Calculated properties

Calculations on ScAgGeO4 (No. 82) with r2SCAN+D3(BJ) yield an average ε$_∞$ of 3.252, a mean long-wavelength refractive index of 1.803 and a Δn (n$_e$ − n$_o$) of -0.032.